| compound | space group | functional | result |
|---|---|---|---|
| Al2GeTe4 | I-4 | r²SCAN | powder d 15.6 pm/V; largest d with pump and harmonic polarised alike 21.3 pm/V; Miller ratio 0.027 pm/V |
| PtO2 | P63mc | r²SCAN | powder d 5.53 pm/V; largest d with pump and harmonic polarised alike 6.58 pm/V; Miller ratio 0.019 pm/V |
| CdBeS2 | Pna21 | r²SCAN | powder d 5.68 pm/V; largest d with pump and harmonic polarised alike 11.7 pm/V; Miller ratio 0.071 pm/V |
| Ag2MgTiSe4 | I-4 | r²SCAN | powder d 61.0 pm/V; largest d with pump and harmonic polarised alike 83.3 pm/V; Miller ratio 0.230 pm/V |
| pabstite (BaSnSi3O9) | - | r²SCAN | powder d 0.41 pm/V; largest d with pump and harmonic polarised alike 0.60 pm/V; Miller ratio 0.077 pm/V |
| Cu3TaSe3S | R3m | r²SCAN | powder d 7.47 pm/V; largest d with pump and harmonic polarised alike 10.2 pm/V; Miller ratio 0.047 pm/V |
| SrInAlF6 | P312 | r²SCAN | powder d 0.87 pm/V; largest d with pump and harmonic polarised alike 1.26 pm/V; Miller ratio 0.377 pm/V |
| MgZnSe2 | Cm | r²SCAN | powder d 8.26 pm/V; largest d with pump and harmonic polarised alike 11.6 pm/V; Miller ratio 0.112 pm/V |
| KPrSiS4 | P21 | r²SCAN | powder d 1.57 pm/V; largest d with pump and harmonic polarised alike 2.06 pm/V; Miller ratio 0.040 pm/V |
| RhSbSe | P213 | r²SCAN | powder d 13.0 pm/V; largest d with pump and harmonic polarised alike 17.8 pm/V; refractive index 4.435; Miller ratio 0.002 pm/V |
| MgIn2Te2Se2 | C2 | r²SCAN | powder d 41.6 pm/V; largest d with pump and harmonic polarised alike 65.9 pm/V; Miller ratio 0.214 pm/V |
| Ca2Nb2O7 | P21 | r²SCAN | powder d 3.67 pm/V; largest d with pump and harmonic polarised alike 6.89 pm/V; Miller ratio 0.088 pm/V |
| KZnPO4 | Pna21 | r²SCAN | powder d 0.59 pm/V; largest d with pump and harmonic polarised alike 0.88 pm/V; Miller ratio 0.177 pm/V |
| LaP2 | Cc | r²SCAN | powder d 73.9 pm/V; largest d with pump and harmonic polarised alike 125 pm/V; Miller ratio 0.038 pm/V |
| LiBaB9O15 | R3c | r²SCAN | powder d 0.04 pm/V; largest d with pump and harmonic polarised alike 0.05 pm/V; Miller ratio 0.014 pm/V |
| Pb2ZrTiO6 | R3m | r²SCAN | powder d 8.37 pm/V; largest d with pump and harmonic polarised alike 14.8 pm/V; Miller ratio 0.063 pm/V |